Simulation summary

[B3LYP] ordered Ca2Si0.5Ge0.5O4 [#65]: calculated direct gap E_g,dir = 6.218 eV
[r²SCAN] CaMn4Sn6 [#121]: E_f = -0.08 eV/atom
[r²SCAN with HSE06 band edges] YB2 on GaN(0001) (remark: this method failed its lab check): electron Schottky barrier = 0.21 eV, hole Schottky barrier = 2.94 eV
[r²SCAN] RbTlCuAuI4 [#5], uniaxial strain ∥ [100]: -1%: min. optical phonon freq. at Γ (imag. as negative) = 19.81 1/cm
[DFT-LDA] ZrGa2-type TiAl2, under +4.5% shear between [100] and [001]: density of states N(E) averaged over approximately E_F ± 0.2 eV = 0.435 states/eV per atom, strain energy E_s = 10.17 meV/atom, τ = 4.810 GPa
[r²SCAN] Mg3CuAg4 [#139]: reflectivity (450 nm) = 69 %, reflectivity (550 nm) = 59 %, reflectivity (633 nm) = 83 %, reflectivity (650 nm) = 86 %
[r²SCAN] Ca3MoO6 [#148], (11-20) surface (remark: may be polar): E_surf = 1.81 J/m²
[r²SCAN] Cs2Zn3NpF12 [#166]: Np-projected spin moment magnitude from a calculation with spin-orbit coupling = 2.45 Bohr magnetons, net spin magnetic moment including spin–orbit interaction = 2.87 μB per formula unit
[r²SCAN] Rh2SiSb [#31]: Sb 5p PDOS per atom integrated over occupied states = 3.1, occupied Sb 5p band center relative to the Fermi level = -4.40 eV
[r²SCAN+rVV10] SrLa2Te4 [Imma]: average Bader volume per Sr atom = 20.7 Å³, average Bader volume per La atom = 23.7 Å³, average Bader volume per Te atom = 52.2 Å³
[r²SCAN] LaPtZnGa2 [Imm2]: Zn 3d PDOS per atom integrated over occupied states = 9.9, occupied Zn 3d band center relative to the Fermi level = -7.31 eV, Ga 4s PDOS per atom integrated over occupied states = 1.2, occupied Ga 4s band center relative to the Fermi level = -6.57 eV, Ga 4p PDOS per atom integrated over occupied states = 2.4, occupied Ga 4p band center relative to the Fermi level = -2.96 eV
[r²SCAN shifted to the HSE06 gap] Bi4Ti3O12 [#41]: refractive index along the a axis at 589 nm = 2.51, refractive index at 589 nm for light polarized along b = 2.45, n_c(589 nm) = 2.44; vs experiment: Bi4Ti3O12 (phase not stated): refractive index 2.59 (single crystal), refractive index 2.6725 (at 589 nm)
[HSE] Lu2Sc3GaN6 [Pm]: calculated density = 7.488 g/cm3, average nearest-neighbor distance = 2.244 Å, lattice constant a = 5.607 Å, unit-cell parameter b = 3.215 Å, lattice parameter c = 7.857 Å, conventional unit cell angle β = 90.78 degrees
[r²SCAN+U] Ca3Mn2Ge3O12 garnet [#88], 600 K: lattice thermal conductivity along the a axis within a single 100 nm grain = 2.0 W/m·K, intragrain lattice thermal conductivity along b for a grain size of 100 nm = 2.0 W/m·K, c-axis lattice thermal conductivity of a single 100 nm grain = 1.8 W/m·K
[HSE06 + spin-orbit coupling] junction between Al0.6875Ga0.3125As and In0.5625Ga0.4375P grown on GaAs(001): conduction band lineup (In0.5625Ga0.4375P measured from Al0.6875Ga0.3125As) = -0.186 eV, valence band lineup (Al0.6875Ga0.3125As measured from In0.5625Ga0.4375P) = 0.067 eV, calculated bandgap of Al0.6875Ga0.3125As = 1.954 eV, calculated bandgap of In0.5625Ga0.4375P = 1.835 eV
[HSE] Ra5AmO6 [#12]: calculated energy gap = 0.00 eV
[r²SCAN] Al [#225]: bulk modulus = 93 GPa; vs experiment: bulk modulus 70 GPa (approximate)
[r²SCAN] Zr4AgAuC2 [#38]: V_zz(Ag) = 7.13 ×10²¹ V/m², Ag quadrupolar asymmetry parameter η_Q = 0.60
[r²SCAN] Nb5P4 [#87]: small-sphere absorption in water over the 400–700 nm range = 13 μm²/μm³, small-sphere absorption in water over the 700–1350 nm range = 4.8 μm²/μm³
[r²SCAN+rVV10] ordered Hg0.5Zn0.5SnP2 [#121]: average volume per atom = 23.6 Å^3/atom
[r²SCAN] Ge-I, substitutional Si next to substitutional P: energy of the lowest-lying structure found with net charge +1 and pair distance 4.01 Å, referenced to the closest pair = 0.02 eV, energy of the lowest-lying structure found with net charge +1 and pair distance 4.71 Å, referenced to the closest pair = 0.00 eV, energy of the lowest-lying structure found with net charge +1 and pair distance 5.68 Å, referenced to the closest pair = 0.01 eV
[r²SCAN] YMgIn2 [P4/mmm]: lightness (L*) = 86, CIELAB red-green coordinate a* = -2, b* value = 2, C* = 3
[r²SCAN+rVV10] Au2HfTe3 [#12]: ∂E_g/∂p = -35.6 meV/GPa, calculated band gap volume deformation potential = 1.69 eV, calculated volume deformation potential of the minimum direct band gap = 1.59 eV, hydrostatic bulk modulus = 47.3 GPa
[r²SCAN+rVV10] P6/mmm AlB2(0001) on R-3m CuInO2(01-12): shortest nearest-neighbor distance across the interface = 1.79 Å, dipole potential step across the interface = 0.10 eV